Simulation summary

1. bowieite (Rh2S3), at a temperature of 300 K: DFT-r2SCAN phonon thermal conductivity (κ_ph) 21 W/mK, isotope-pure lattice thermal conductivity (LTC) 22 W/mK, lattice thermal conductivity at a grain size of 100 nm 10 W/mK, thermal diffusivity due to phonons 9.5 mm²/s, volumetric specific heat at constant volume 2.25 MJ/(m³ K), anharmonic linewidth/frequency (heat-capacity-weighted, %) 0.41
2. RbCuThS3 (Cmcm), at a temperature of 300 K: r2SCAN+rVV10 phonon thermal conductivity (κ_ph) 1.8 W/mK, isotope-pure lattice thermal conductivity (LTC) 1.9 W/mK, lattice thermal conductivity at a grain size of 100 nm 1.4 W/mK, thermal diffusivity due to phonons 1.2 mm²/s, volumetric specific heat at constant volume 1.51 MJ/(m³ K), anharmonic linewidth/frequency (heat-capacity-weighted, %) 2.9